Calculated properties

crystal; space group; functional; result
L11 NiCu; No. 166; PBEsol; unit-cell volume (hexagonal axes, Z = 3) 64.88 Å³
Cu2ZnZrSe4; I-4; PBEsol; "unit-cell volume 359.7 Å³; number of atoms in the cell 16"
SnIrSe; No. 61; optB86b-vdW; "unit cell volume 484.8 Å³; number of formula units Z 8"
Ag2HgSnS3Se; No. 8; PBEsol; "volume of the unit cell 395.1 Å³; number of formula units Z 2"
ZrMoGa3; No. 5; PBEsol; unit cell volume (Z = 4) 319.2 Å³
Mg2FeIr2; No. 139; r²SCAN; "volume of the unit cell (10 atoms) 153.7 Å³; volume per atom 15.37 Å³"
MgHgZn2Se4; No. 82; r²SCAN; "cell volume 402.2 Å³; number of atoms in the cell 16"
BeGeN2; No. 33; r2SCANh; "cell volume 145.9 Å³; number of formula units Z 4"
Cs2CdSe2; No. 72; SCAN+rVV10; "cell volume V 758.5 Å³; number of formula units Z 4"
Ge-I; -; PBE; "unit cell volume 197.2 Å³; number of atoms in the cell 8"
Sc2IrPd; No. 225; r²SCAN; "unit-cell volume 274.4 Å³; number of formula units Z 4; volume per atom 17.15 Å³"
ZnGe2Sb2; No. 12; r2SCAN+rVV10; unit cell volume (Z = 4) 541.6 Å³
FeI2Cl2; No. 65; r2SCAN+U+rVV10; volume of the conventional unit cell (Z = 2) 299.9 Å³
rock-salt NaBr; -; PBE; volume of the conventional unit cell (Z = 4) 219.9 Å³
La2ZrO2; No. 139; PBEsol; "conventional cell volume (10 atoms) 241.4 Å³; volume per atom 24.14 Å³"
Rb2P5N; No. 69; r²SCAN; "unit-cell volume 1028 Å³; number of atoms in the cell 32"